Calculated properties

beta-ZnP2 [P21/c], Se on P's site, site 4e at 0.38 0.57 0.72, in the growth that favours it most; r²SCAN with HSE06 band edges; formation energy with Fermi level in mid gap 1.56 eV
monoclinic BaTi5O11 [P21/c], nitrogen substituting for oxygen (N_{O}), 4e position (0.48, 0.24, 0.24), grown under conditions most conducive to this defect; r²SCAN with HSE06 band edges (remark: further charges may be stable); formation energy with Fermi level in mid gap 2.20 eV
tetragonal Cd5TeS4 [I-4m2], interstitial hydrogen (H_{i}), growth conditions most conducive to defect formation; r²SCAN+rVV10 with HSE06 band edges; formation energy with Fermi level in mid gap 1.44 eV
orthorhombic LiCl·H2O [Cmcm], native oxygen interstitial (O_{i}), growth conditions most conducive to defect formation; r²SCAN with HSE06 band edges; formation energy with Fermi level in mid gap 1.71 eV
monoclinic AgGeSiP3 [Cm], interstitial hydrogen (H_{i}), growth conditions most conducive to defect formation; r²SCAN with HSE06 band edges (remark: further charges may be stable); formation energy with Fermi level in mid gap 1.41 eV
triclinic Ba4TiN4 [P-1], nitrogen vacancy (V_{N}), chemical potentials from equilibrium with the compound's decomposition products, position 2i, (x, y, z) = (0.08, 0.64, 0.14); r²SCAN with HSE06 band edges (remark: further charges may be stable); formation energy with Fermi level in mid gap 1.30 eV
high-temperature La2WO6, interstitial hydrogen (H_{i}), growth conditions most conducive to defect formation; r²SCAN with HSE06 band edges; formation energy with Fermi level in mid gap -0.04 eV
hexagonal La2O3 [P-3m1], Cr on La's site, in the growth that favours it most; r²SCAN with HSE06 band edges; formation energy with Fermi level in mid gap 2.14 eV
triclinic Ca4P6O19 [P-1], nitrogen substituting for oxygen (N_{O}), Wyckoff 2i, x = 0.39, y = 0.73, z = 0.72, growth conditions giving the defect its lowest formation energy; r²SCAN with HSE06 band edges; formation energy with Fermi level in mid gap 0.35 eV
tetragonal GeSi3 [P-4m2], tin substituting for germanium (Sn_{Ge}), growth conditions most conducive to defect formation; r²SCAN with HSE06 band edges; formation energy with Fermi level in mid gap 0.57 eV
Ag2GeTeS2 [Imm2], Ho on Ag's site, in the growth that favours it most; r²SCAN+rVV10 with HSE06 band edges (remark: further charges may be stable); formation energy with Fermi level in mid gap 1.93 eV
InSbO4 [P21/c], Ni on In's site, in the growth that favours it most; r²SCAN with HSE06 band edges; formation energy with Fermi level in mid gap 1.25 eV
monoclinic HfI4 [C2/c], interstitial hydrogen (H_{i}), growth conditions most conducive to defect formation; r²SCAN+rVV10 with HSE06 band edges; formation energy with Fermi level in mid gap 1.79 eV
monoclinic LuY3O6 [C2], chlorine substituting for oxygen (Cl_{O}), 4c position, (x, y, z) = (0.14, 0.38, 0.26), growth chemical potentials minimizing the defect's E_form; r²SCAN with HSE06 band edges (remark: further charges may be stable); formation energy with Fermi level in mid gap 0.12 eV
triclinic C16H17N3O4 [P-1], fluorine substituting for oxygen (F_{O}), chemical potentials from equilibrium with the compound's decomposition products, position 2i, (x, y, z) = (0.47, 0.39, 0.68); r²SCAN+rVV10 with HSE06 band edges (remark: further charges may be stable); formation energy with Fermi level in mid gap 1.10 eV
monoclinic Cu3In2GaSe6 [C2], indium vacancy (V_{In}), Wyckoff position 2a at (0, 0.5, 0), chemical potentials most favourable to the defect; r²SCAN with HSE06 band edges (remark: further charges may be stable); formation energy with Fermi level in mid gap 1.94 eV
tetragonal AgCd2InSe4 [I-42m], silver vacancy (V_{Ag}), growth conditions most conducive to defect formation; r²SCAN+rVV10 with HSE06 band edges; formation energy with Fermi level in mid gap 0.53 eV
MgSn2O3 [Pnma], Li on Mg's site, in the growth that favours it most; r²SCAN with HSE06 band edges; formation energy with Fermi level in mid gap -0.10 eV
Sn(SeO3)2 [P21/c], F on O's site, site 4e at 0.28 0.16 0.2, in the growth that favours it most; r²SCAN with HSE06 band edges; formation energy with Fermi level in mid gap 0.89 eV
rhombohedral K2Zr(BO3)2 [R-3m], zirconium vacancy (V_{Zr}), growth conditions most conducive to defect formation; r²SCAN with HSE06 band edges; formation energy with Fermi level in mid gap 4.29 eV
alpha-AgI3O8, native oxygen interstitial (O_{i}), in equilibrium with the host's decomposition products; r²SCAN with HSE06 band edges; formation energy with Fermi level in mid gap 0.20 eV
tetragonal HgCdTe2 [P-4m2], indium substituting for cadmium (In_{Cd}), growth conditions most conducive to defect formation; r²SCAN+rVV10 with HSE06 band edges (remark: further charges may be stable); formation energy with Fermi level in mid gap -0.15 eV
trigonal GaAlN2 [P3m1], nitrogen vacancy (V_{N}), 1b site at fractional coordinates 1/3, 2/3, 0.87, optimal growth conditions for forming this defect; r²SCAN with HSE06 band edges; formation energy with Fermi level in mid gap 1.79 eV
rhombohedral LuBi3O6 [R-3], cobalt substituting for lutetium (Co_{Lu}), Wyckoff position 3a at (0, 0, 0), chemical potentials most favourable to the defect; r²SCAN with HSE06 band edges (remark: further charges may be stable; Its formation energy is below zero at every Fermi level, so either the crystal takes up this defect in bulk, or a competing phase that would limit it isn't listed); formation energy with Fermi level in mid gap -0.30 eV